Calculated properties

Task: estimate the MACE-MPA-0 (machine-learned potential) result for Rh3Ag3Sb2 in P4mm.
Answer: cell volume V 139.8 Å³ and number of atoms in the cell 8

Q: What does DFT-PBE give for Li2Ir in P6/mmm?
A: The volume of the unit cell is 40.20 Å³ and the number of formula units Z is 1.

Q: What does DFT-r2SCAN give for Pb2ZrTiO6 in R3m?
A: The cell volume V (hexagonal axes, 30 atoms) is 406.0 Å³.

Task: estimate the r2SCAN+D4 result for chalcopyrite CuFeS2.
Answer: unit-cell volume 284.2 Å³ and number of formula units Z 4

Task: estimate the HSE12s result for WGe2 in I4/mmm.
Answer: volume of the unit cell 89.15 Å³ and number of atoms in the cell 6

Task: estimate the DFT-r2SCAN result for SnGeO4 in Cmmm.
Answer: unit cell volume 128.6 Å³, number of atoms in the cell 12 and volume per atom 10.72 Å³

Task: estimate the r2SCAN+rVV10 result for CsRb3(SeH)2I2 in R3m.
Answer: volume of the unit cell (hexagonal axes) 1135 Å³ and number of formula units Z 3

Task: estimate the DFT-r2SCAN result for MnGaN2 in Pna2_1.
Answer: unit cell volume 184.2 Å³ and number of formula units Z 4

Q: What does DFT-PBE give for K2BaGeS4 in Cmc21?
A: The unit cell volume (Z = 4) is 915.8 Å³.

Q: What does DFT-r2SCAN give for Li2MgPd2Ge in P3m1?
A: The cell volume (Z = 1) is 88.50 Å³.

Q: What does DFT-PBEsol give for Sr4Se3Te in Pmmm?
A: The unit cell volume is 250.7 Å³, the number of formula units Z is 1 and the volume per atom is 31.34 Å³.

Task: estimate the MS-PBEl result for FeB in P-6m2.
Answer: cell volume V 16.07 Å³, number of atoms in the cell 2 and volume per atom 8.034 Å³

Q: What does vdW-DF3-opt2 give for TiNbSb in I4/mmm?
A: The volume of the conventional unit cell is 231.4 Å³ and the number of atoms in the cell is 12.

Task: estimate the LAK result for B2 TaRu in Pm-3m.
Answer: volume of the unit cell 32.71 Å³, number of atoms in the cell 2 and volume per atom 16.36 Å³

Q: What does DFT-r2SCAN give for SrPdAl2 in Cmcm?
A: The unit-cell volume is 360.5 Å³, the number of formula units Z is 4 and the volume per atom is 22.53 Å³.

Q: What does EAM (force field) give for AuAg in P-6m2?
A: The cell volume (2 atoms) is 33.69 Å³.